formula & symmetry & system & measured & theory & result \\
\hline
AuAg$_{5}$Te$_{3}$ & C2/c, no. 15 & - & - & r2SCAN meta-GGA & E$_{hull}$ 73 meV per atom; atomization energy per atom 2.76 eV per atom; DOS(E$_{F}$) 0.04 per eV per atom; Sommerfeld constant without mass enhancement 0.81 mJ/(mol K²); density 8.51 g/cm3; formation energy with SOC -0.019 eV per atom \\
ZrCo$_{2}$SiB & I4mm & - & - & r2SCAN meta-GGA & E$_{hull}$ 47 meV per atom; atomization energy per atom 5.85 eV per atom; DOS(E$_{F}$) 0.49 per eV per atom; Sommerfeld constant without mass enhancement 5.80 mJ/(mol K²); density 7.04 g/cm3 \\
LiPd$_{2}$Sn & Fm-3m & same cell size and shape as ZrPd$_{2}$Sn & - & PBEsol+DMFT & Sommerfeld coefficient γ 3.724 mJ/(mol K²) \\
Zr$_{2}$MoIr & P4/mmm & - & - & r2SCAN meta-GGA & E$_{hull}$ 45 meV per atom; atomization energy per atom 6.57 eV per atom; DOS(E$_{F}$) 0.69 per eV per atom; Sommerfeld constant without mass enhancement 6.48 mJ/(mol K²); density 10.86 g/cm3; formation energy with SOC -0.536 eV per atom \\
Pd3Bi2Te2 & C2/m & - & - & r2SCAN meta-GGA & E$_{hull}$ 35 meV per atom; atomization energy per atom 3.37 eV per atom; DOS(E$_{F}$) 0.27 per eV per atom; Sommerfeld constant without mass enhancement 4.48 mJ/(mol K²); density 9.77 g/cm3; formation energy with SOC -0.279 eV per atom \\
Hf$_{3}$Ti & Pmm2 & - & - & r2SCAN meta-GGA & E$_{hull}$ 43 meV per atom; atomization energy per atom 5.91 eV per atom; DOS(E$_{F}$) 0.69 per eV per atom; Sommerfeld constant without mass enhancement 6.52 mJ/(mol K²); density 11.45 g/cm3; formation energy with SOC 0.034 eV per atom \\
Mo$_{2}$GaC MAX phase & P6$_{3}$/mmc & - & - & PBEsol+DMFT & Sommerfeld coefficient γ 5.816 mJ/(mol K²) \\
CdPt3O6 & Cmmm & - & - & r2SCAN meta-GGA & softest optical mode frequency at q = 0 (negative if unstable) 105.8 1/cm; coefficient of linear expansion at 300 K averaged over the three principal axes 4.918 10⁻⁶/K; overall Grueneisen parameter (T = 300 K) 1.247; heat capacity C$_{p}$ at 300 K 184.9 J/(mol K); absolute entropy at 298.15 K 186.9 J/(mol K) \\
ScHf2Ni4Ge2Si2 & Immm & - & - & r2SCAN meta-GGA & E$_{hull}$ 0.0 meV per atom; atomization energy per atom 5.60 eV per atom; DOS(E$_{F}$) 0.57 per eV per atom; Sommerfeld constant without mass enhancement 14.6 mJ/(mol K²); density 8.83 g/cm3; formation energy with SOC -0.836 eV per atom \\
Te$_{3}$SeO$_{8}$ & P-1 & - & - & r2SCAN+rVV10 & lattice vibrational entropy at 50 K 31 J/(mol K); lattice vibrational entropy at 100 K 89 J/(mol K); lattice vibrational entropy at 200 K 194 J/(mol K); lattice vibrational entropy at 298 K 280 J/(mol K); lattice vibrational entropy at 600 K 461 J/(mol K); lattice vibrational entropy at 1000 K 607 J/(mol K) \\
PdAuSb$_{4}$ & P4/mmm & - & - & PBEsol+DMFT & Sommerfeld coefficient γ 5.226 mJ/(mol K²) \\
Sr4Rh2Ga3 & C2/m & - & - & r2SCAN meta-GGA & E$_{hull}$ 67 meV per atom; atomization energy per atom 3.47 eV per atom; DOS(E$_{F}$) 0.55 per eV per atom; Sommerfeld constant without mass enhancement 11.61 mJ/(mol K²); density 5.28 g/cm3 \\
SrGaAlTe$_{4}$ & P4/nbm & - & - & r2SCAN+rVV10 & lattice vibrational entropy at 50 K 53.2 J/(mol K); lattice vibrational entropy at 100 K 126.7 J/(mol K); lattice vibrational entropy at 200 K 227.5 J/(mol K); lattice vibrational entropy at 298 K 292.6 J/(mol K); lattice vibrational entropy at 600 K 411.6 J/(mol K); lattice vibrational entropy at 1000 K 500.5 J/(mol K) \\
Fe$_{2}$CoRuP$_{2}$ & Pmc2$_{1}$ & - & - & r2SCAN meta-GGA & E$_{hull}$ 18 meV per atom; atomization energy per atom 4.94 eV per atom; DOS(E$_{F}$) 0.54 per eV per atom; Sommerfeld constant without mass enhancement 7.62 mJ/(mol K²); density 8.18 g/cm3 \\
C14 CeOs$_{2}$ & - & - & Sommerfeld coefficient = 21.99 mJ/(mol K²) (C14 (MgZn2 type), polycrystal, fit 6-14 K, low-temperature upturn disregarded, specific heat) & r2SCAN meta-GGA & E$_{hull}$ 0.0 meV per atom; atomization energy per atom 6.98 eV per atom; DOS(E$_{F}$) 1.04 per eV per atom; Sommerfeld constant without mass enhancement 7.32 mJ/(mol K²); density 15.81 g/cm3; formation energy with SOC -0.265 eV per atom \\
Pt$_{3}$In & P6$_{3}$/mmc & - & Pt3In (Cu3Au type, Pm-3m): Sommerfeld coefficient = 8.28 mJ/(mol K²); Pt3In (yixunite, Pm-3m): density = 18.33 g/cm³ (given as specific gravity) & r2SCAN meta-GGA & E$_{hull}$ 51 meV per atom; atomization energy per atom 5.24 eV per atom; DOS(E$_{F}$) 0.83 per eV per atom; Sommerfeld constant without mass enhancement 7.80 mJ/(mol K²); density 17.88 g/cm3; formation energy with SOC -0.349 eV per atom \\